First-principles data

Within r²SCAN, Cs2K2BeSb2 [No. 166] is found to have a softest optical mode frequency at q = 0 (negative if unstable) of 20.04 cm^-1, an average κ_L at 300 K of 0.459 W/(m·K), a lattice thermal conductivity perpendicular to the c axis at 300 K of 0.463 W/(m·K), a c-axis κ_lat at 300 K of 0.451 W/(m·K) and an orientation-averaged phonon thermal conductivity at 300 K for isotopically pure material of 0.459 W/(m·K).

Within r²SCAN, PaCo5P2 [No. 71] is found to have a volume-specific absorption cross-section σ_abs/V of a small sphere in H₂O (400–700 nm) of 12 μm²/μm³ and a volume-specific absorption cross-section σ_abs/V of a small sphere in H₂O (700–1350 nm) of 3.1 μm²/μm³.

Within HSE06, CsZnBP2O8 [P-1] is found to have a calculated minimum direct band gap of 7.08 eV and a calculated E_g^SOC of 7.02 eV.

MgAg2SiSe2S2 [No. 7] was studied in HLE16 (remark: doubtful), where its m_h* (harmonic average over directions) equals 1.278 m_0.

Within r²SCAN, KCr5Se8 [C2/m] is found to have a volume of 22 Å3/atom.

Within r2SCAN with HSE06 band edges, a F atom occupying an O lattice site in CaZr2TeO8 [No. 65] (site 4i at 0 0.32 0, in the growth that favours it most) is found to have a defect formation energy at mid-gap of 0.18 eV.

CB electrons in SrCaTi2O6 [No. 26] was studied in r2SCAN + SOC, where its thermoelectric power at 900 K and a carrier density of 1e+18 cm⁻³ equals -789 μV K⁻¹, its thermoelectric power at 900 K and a carrier density of 1e+19 cm⁻³ equals -591 μV K⁻¹, its thermoelectric power at 900 K and a carrier density of 1e+20 cm⁻³ equals -394 μV K⁻¹ and its thermoelectric power at 900 K and a carrier density of 1e+21 cm⁻³ equals -206 μV K⁻¹.

Within r²SCAN, BaCu(CO3)F2 [No. 176] (at 300 K) is found to have a Λ_median of heat-carrying phonons of 16 nm, a median heat-carrier speed of 2.4 km s⁻¹ and a median phonon scattering time for heat-carrying modes of 5.8 ps.

Within r²SCAN, Co2TaSi [No. 225] is found to have a volume of 12 Å3/atom.

CB electrons in CoSc7Cl12 [No. 148] was studied in r2SCAN + SOC (remark: The undoped crystal's own electrons and holes change the coefficient by 10 μV/K or more up to 10²⁰ per cm³ at 300 K, up to 10²¹ at 600 K and up to 10²¹ at 900 K, and the second set's often at heavier doping and lower temperature too. Those values, of which some even have their sign reversed, hang on the gap, and on giving electrons and holes the same relaxation time. r2SCAN usually makes a gap too narrow. HSE06 gives these bands a gap of 0.65 eV; The electrons are so heavy that they may hop rather than move in bands, which the calculation assumes), where its thermoelectric power at 900 K and a carrier density of 1e+18 cm⁻³ equals 162 μV K⁻¹, its thermoelectric power at 900 K and a carrier density of 1e+19 cm⁻³ equals 162 μV K⁻¹, its thermoelectric power at 900 K and a carrier density of 1e+20 cm⁻³ equals 160 μV K⁻¹ and its thermoelectric power at 900 K and a carrier density of 1e+21 cm⁻³ equals 114 μV K⁻¹.

orthorhombic SiAs2 [Pbam] (at 300 K) was studied in r2SCAN+rVV10, where its lattice thermal conductivity along the a axis within a single 100 nm grain equals 2.8 W/(m·K), its lattice thermal conductivity along the b axis within a single 100 nm grain equals 0.88 W/(m·K) and its single-grain lattice thermal conductivity κ_l (c axis, 100 nm grain) equals 21 W/(m·K).

Within r²SCAN, Ba4Mg2BiAsSb2 [No. 6] is found to have a m_h* (harmonic average over directions) of 0.834 m_0.